Simulation summary

* SnCoSr₂O₆ (P4/mmm): DFT-HSE06 magnitude of the largest Co magnetic moment within atomic spheres 2.59 Bohr magnetons, magnitude of the largest O magnetic moment within atomic spheres 0.32 Bohr magnetons
* Mg₉CuO₁₀ (C2/m): DFT-HSE06 magnitude of the largest Cu magnetic moment within atomic spheres 0.77 Bohr magnetons
* RhSc₃Na₃O₈ (R-3m): DFT-HSE06 magnitude of the largest Rh magnetic moment within atomic spheres 0.62 Bohr magnetons
* BaMnO2At (Cmcm): DFT-HSE06 magnitude of the largest Mn magnetic moment within atomic spheres 3.25 Bohr magnetons
* Mo₂VKO₈ (C2/c): DFT-HSE06 magnitude of the largest V magnetic moment within atomic spheres 1.50 Bohr magnetons
* LiTi2O4 (P2/m): DFT-HSE06 magnitude of the largest Ti magnetic moment within atomic spheres 0.60 Bohr magnetons
* CrHgRbF₆ (P312): DFT-HSE06 magnitude of the largest Cr magnetic moment within atomic spheres 2.44 Bohr magnetons
* RaSrSmCu3O6 (P4mm): DFT-HSE06 (remark: 4f moments left out) magnitude of the largest Cu magnetic moment within atomic spheres 0.68 Bohr magnetons